Computed values

1. orthorhombic Cs2 I2 K1 Na1 O1 [Immm], +2.4% equibiaxial strain in (001): PET-OMat-S (machine-learned potential) strain energy E<sub>s</sub> 4.574 meV per atom, mean in-plane normal stress in the tension-positive convention 0.725 GPa
2. tetragonal Cl4 Cs1 In1 [I4<sub>1</sub>/a]: r²SCAN+SOC spin splitting ΔE<sub>VB</sub> 0.00 meV, spin-splitting coefficient α<sub>VB</sub> 0.00 eV Å, conduction band spin-splitting energy 0.00 meV, conduction-band spin-splitting coefficient α 0.00 eV Å
3. triclinic Cs1 S5 Ta1 V1 [P-1]: r²SCAN+rVV10 conduction-band density-of-states effective mass 3.8 m0, conduction-band effective DOS at 300 K 1.9e+20 cm⁻³, ΔE to next CB (same spin) 0.00 eV, hole effective mass 13 m0, density-of-states mass m<sub>d</sub>* for holes 9.7 m0, valence band effective density of states N<sub>v</sub> at 300 K 7.6e+20 cm⁻³
4. trigonal As2 O6 Pu1 Rb2 [P-3m1]: r²SCAN+U ΔE<sub>hull</sub> 54 meV per atom, ρ 4.82 g/cc